{"formula": "K3NaH4", "sg": "Pm-3m", "xc": "PET-OMAD-S (machine-learned potential)", "cell volume [Å³]": 161.5, "number of formula units Z": 1}
{"formula": "N7 Nb6 Ta1", "sg": "R-3m", "xc": "DFT-PBE", "cell volume (hexagonal axes, 42 atoms) [Å³]": 453.9}
{"formula": "P1 Re1 S1", "sg": "P21/c", "xc": "DFT-r2SCAN", "cell volume (Z = 4) [Å³]": 183.1}
{"formula": "Au5NiBi", "sg": "P4/mmm", "xc": "DFT (LDA)", "cell volume V (Z = 1) [Å³]": 129.0}
{"formula": "Mo1 S3 Se1 Sn1", "sg": "C2/m", "xc": "DFT-PBEsol", "volume of the conventional unit cell (24 atoms) [Å³]": 535.5}
{"formula": "copper aluminum oxide", "sg": "Pna21", "xc": "DFT-r2SCAN", "cell volume [Å³]": 175.7, "number of atoms in the cell": 16}
{"formula": "Mg2 Mo1 O6 Zn1", "sg": "R3", "xc": "DFT-r2SCAN", "volume of the unit cell (hexagonal axes, Z = 3) [Å³]": 327.0}
{"formula": "C18H14OS2", "sg": "P-1", "xc": "r2SCAN+rVV10", "cell volume V [Å³]": 701.4, "number of formula units Z": 2}
{"formula": "Au1 Pt2 Sc1", "sg": "P4/mmm", "xc": "WC", "conventional cell volume [Å³]": 64.43, "number of atoms in the cell": 4, "volume per atom [Å³]": 16.11}
{"formula": "As2 Ga2 In1 N1", "sg": "Imm2", "xc": "HSEsol+SOC", "cell volume (12 atoms) [Å³]": 232.9, "volume per atom [Å³]": 19.41}
{"formula": "barium cuprate", "sg": "Cmmm", "xc": "DFT-HSE06", "cell volume [Å³]": 243.9, "number of formula units Z": 4}
{"formula": "Li3CoF5", "sg": "P3", "xc": "r2SCAN+U", "unit-cell volume [Å³]": 254.3, "number of formula units Z": 3}
{"formula": "Al1 In1 N2", "sg": "R-3m", "xc": "PET-OMat-S (machine-learned potential)", "unit cell volume (hexagonal axes, 12 atoms) [Å³]": 128.4, "volume per atom [Å³]": 10.70}
{"formula": "La1 Ni2 O5 Y1", "sg": "Pm", "xc": "DFT-PBEsol", "cell volume V (Z = 2) [Å³]": 216.5}
{"formula": "Ag3 Au1 Ca2", "sg": "R-3m", "xc": "DFT-PBEsol", "cell volume (hexagonal axes, Z = 3) [Å³]": 378.8, "volume per atom [Å³]": 21.04}
{"formula": "Ni1 O4 Pd3", "sg": "Fmmm", "xc": "DFT-PBEsol", "unit cell volume (32 atoms) [Å³]": 371.5}